Calculations on cubic CaO (calcia) (#216) with r2SCAN+rVV10 yield a formation energy per atom of -3.0 eV/atom. Measurements on CaO (rock-salt, Fm-3m) find a formation enthalpy of -151.9 kcal/mol (298 K). Calculations on monoclinic CaSnP2Se6 (#7) with r2SCAN yield a formation energy per atom of -0.7 eV/atom. With r2SCAN, we obtain for orthorhombic Hg12Te7 (#38) a formation energy per atom of -0.1 eV/atom. With PBEsol, we obtain for hexagonal ThPtGa (#189) a formation energy per atom of -1.1 eV/atom. With r2SCAN+rVV10, we obtain for orthorhombic MoTcBr7 (#38) a formation energy per atom of -0.6 eV/atom. Calculations on orthorhombic KSe (dipotassium diselenide) (#71) with r2SCAN+rVV10 yield a formation energy per atom of -1.1 eV/atom. Calculations on HgIn3 (R-3m) with r2SCAN yield a formation energy per atom of 0.0 eV/atom. With r2SCAN+rVV10, we obtain for KNi3TlS2 (R-3m) a formation energy per atom of -0.5 eV/atom. With r2SCAN+rVV10, we obtain for orthorhombic TlPbBr3 (#63) a formation energy per atom of -1.0 eV/atom. With PET-OMat-S (machine-learned potential), we obtain for a freestanding sheet of monoclinic Ge4SSeTe2 (#6) (1L nanosheet) (remark: doubtful: it includes the strain energy of another functional's geometry) a formation energy per atom of -0.1 eV/atom. Calculations on hexagonal ScAuGe (#186) with PBEsol yield a formation energy per atom of -0.8 eV/atom. Calculations on MgSiF6 (P312) with r2SCAN0 yield a formation energy per atom of -3.7 eV/atom. With r2SCAN, we obtain for tetragonal SrMg2Au4 (#139) a formation energy per atom of -0.7 eV/atom. Calculations on SrLaCuFeO5 (Cc) with r2SCAN+U yield a formation energy per atom of -2.4 eV/atom. Calculations on tetragonal Tm2CuSb4 (#115) with r2SCAN yield a formation energy per atom of -0.7 eV/atom. With r2SCAN+U, we obtain for rhombohedral VMoF6 (#148) a formation energy per atom of -3.0 eV/atom. With rev-vdW-DF2, we obtain for monoclinic Li(H2S)(SH) (#12) a formation energy per atom of -0.4 eV/atom. Calculations on monoclinic LaTiNbO6 (#5) with r2SCAN yield a formation energy per atom of -3.4 eV/atom. Calculations on trigonal NbSeCl (#164) with vdW-DF-cx yield a formation energy per atom of -1.2 eV/atom. Calculations on tetragonal BaAgCuGeSe4 (#82) with r2SCAN yield a formation energy per atom of -0.8 eV/atom. With LDA, we obtain for tetragonal HfZrGeSi (#123) a formation energy per atom of -0.7 eV/atom. Calculations on tetragonal Pb2Zr2Ni3O8 (#139) with PBE (remark: doubtful: it includes the strain energy of another functional's geometry) yield a formation energy per atom of -1.5 eV/atom. Calculations on rhombohedral CaAlGeH (#166) with r2SCAN+rVV10 yield a formation energy per atom of -0.5 eV/atom. With r2SCAN, we obtain for Na2Ge2O5 (P21/c) a formation energy per atom of -1.9 eV/atom. With PET-MAD-S 1.6 (machine-learned potential), we obtain for trigonal La3Cd2Hg (#164) a formation energy per atom of -0.4 eV/atom. Calculations on trigonal MnPb4 (#164) with r2SCAN yield a formation energy per atom of 0.1 eV/atom. Calculations on Sr5Sb3H (P63/mcm) with PBE yield a formation energy per atom of -1.0 eV/atom. With LDA, we obtain for trigonal Ru2IrNi (#156) a formation energy per atom of 0.0 eV/atom. With r2SCAN+rVV10, we obtain for hexagonal HfAs (#187) a formation energy per atom of -1.0 eV/atom. With r2SCAN, we obtain for cubic NaPd (#221) a formation energy per atom of 0.1 eV/atom. With r2SCAN, we obtain for tetragonal SrNi2Ge2 (#139) a formation energy per atom of -0.5 eV/atom. Calculations on tetragonal LiMnCo4Si2 (#141) with r2SCAN yield a formation energy per atom of -0.4 eV/atom.